Calculated properties

We ran r²SCAN on Ba3SrSi2O8 (P-3m1) and found that its field gradient Vzz (Sr) is -6.46 ×10²¹ V/m², its field gradient's asymmetry (Sr) is 0.00, its quadrupole coupling size (Sr) is 47.6 MHz, its highest NQR line (Sr) is 7.94 MHz, its field gradient Vzz (Si) is -1.88 ×10²¹ V/m² and its field gradient's asymmetry (Si) is 0.00. We ran r²SCAN on tetragonal CaCoFeGe2 (I-4m2) and found that its field gradient Vzz (Co) is -2.30 ×10²¹ V/m², its field gradient's asymmetry (Co) is 0.00, its quadrupole coupling size (Co) is 23.3 MHz, its highest NQR line (Co) is 5.00 MHz, its field gradient Vzz (Ge) is 7.35 ×10²¹ V/m² and its field gradient's asymmetry (Ge) is 0.53. We ran r²SCAN on RbSbB2O6 (Pmn21) and found that its field gradient Vzz (Rb) is 2.41 ×10²¹ V/m², its field gradient's asymmetry (Rb) is 0.33, its quadrupole coupling size (Rb) is 7.77 MHz, its highest NQR line (Rb) is 3.95 MHz, its field gradient Vzz (Sb) is -6.17 ×10²¹ V/m² and its field gradient's asymmetry (Sb) is 0.45. When monoclinic Ba8Pt2RhZn (P2/m) is calculated with r²SCAN, the field gradient Vzz (Rh) is -1.27 ×10²¹ V/m². We ran r²SCAN on tetragonal CaZn5Zr4 (P4/mmm) and found that its field gradient Vzz (Ca) is -2.65 ×10²¹ V/m², its field gradient's asymmetry (Ca) is 0.00, its quadrupole coupling size (Ca) is 2.61 MHz and its highest NQR line (Ca) is 0.560 MHz. When trigonal Ag6Br5Cl (P3m1) is calculated with r2SCAN+rVV10, the field gradient Vzz (Cl) is 0.53 ×10²¹ V/m², the field gradient's asymmetry (Cl) is 0.00, the quadrupole coupling size (Cl) is 1.04 MHz and the highest NQR line (Cl) is 0.521 MHz. We ran r²SCAN on CsB3S5 (P212121) and found that its field gradient Vzz (Cs) is -2.68 ×10²¹ V/m², its field gradient's asymmetry (Cs) is 0.93, its quadrupole coupling size (Cs) is 0.222 MHz and its highest NQR line (Cs) is 0.043 MHz. When tetragonal F6NaPbY (P4_2nm) is calculated with r²SCAN, the field gradient Vzz (Na) is 0.69 ×10²¹ V/m², the field gradient's asymmetry (Na) is 0.63, the quadrupole coupling size (Na) is 1.73 MHz, the highest NQR line (Na) is 0.919 MHz, the field gradient Vzz (Pb) is 11.4 ×10²¹ V/m² and the field gradient's asymmetry (Pb) is 0.04. We ran r²SCAN on triclinic Ru2Sn13 (P-1) and found that its field gradient Vzz (Ru) is 2.43 ×10²¹ V/m², its field gradient's asymmetry (Ru) is 0.48, its quadrupole coupling size (Ru) is 27.0 MHz and its highest NQR line (Ru) is 7.77 MHz. We ran r²SCAN on trigonal Bi2Ca4O9 (P-3c1) and found that its field gradient Vzz (Bi) is 13.5 ×10²¹ V/m², its field gradient's asymmetry (Bi) is 0.00, its quadrupole coupling size (Bi) is 138 MHz and its highest NQR line (Bi) is 23.0 MHz. We ran r2SCAN+rVV10 on orthorhombic Br2ILi2Na (Cmc2_1) and found that its field gradient Vzz (Na) is -0.64 ×10²¹ V/m², its field gradient's asymmetry (Na) is 0.18, its quadrupole coupling size (Na) is 1.60 MHz, its highest NQR line (Na) is 0.805 MHz, its field gradient Vzz (Li) is 0.039 ×10²¹ V/m² and its field gradient's asymmetry (Li) is 0.47. When monoclinic Pd6SiSr2Zn (C2/m) is calculated with r²SCAN, the field gradient Vzz (Sr) is 0.44 ×10²¹ V/m², the field gradient's asymmetry (Sr) is 0.92, the quadrupole coupling size (Sr) is 3.26 MHz, the highest NQR line (Sr) is 0.504 MHz, the field gradient Vzz (Zn) is -9.49 ×10²¹ V/m² and the field gradient's asymmetry (Zn) is 0.26. We ran r²SCAN on tetragonal Hf3Se (I-4) and found that its field gradient Vzz (Se) is 3.67 ×10²¹ V/m² and its field gradient's asymmetry (Se) is 1. When La6RuZn2 (Amm2) is calculated with r²SCAN, the field gradient Vzz (Ru) is -9.54 ×10²¹ V/m², the field gradient's asymmetry (Ru) is 0.66, the quadrupole coupling size (Ru) is 106 MHz, the highest NQR line (Ru) is 29.7 MHz, the field gradient Vzz (Zn) is 3.84 ×10²¹ V/m² and the field gradient's asymmetry (Zn) is 0.53. We ran r²SCAN on tetragonal GaHf2In4 (P4/mbm) and found that its field gradient Vzz (Hf) is -16.5 ×10²¹ V/m², its field gradient's asymmetry (Hf) is 0.50, its quadrupole coupling size (Hf) is 1345 MHz, its highest NQR line (Hf) is 281 MHz, its field gradient Vzz (In) is 17.5 ×10²¹ V/m² and its field gradient's asymmetry (In) is 0.85. We ran r²SCAN on orthorhombic C3Ta2Ti (Immm) and found that its field gradient Vzz (Ti) is -0.40 ×10²¹ V/m², its field gradient's asymmetry (Ti) is 0.98, its quadrupole coupling size (Ti) is 2.36 MHz, its highest NQR line (Ti) is 0.454 MHz, its field gradient Vzz (Ta) is -1.64 ×10²¹ V/m² and its field gradient's asymmetry (Ta) is 0.98.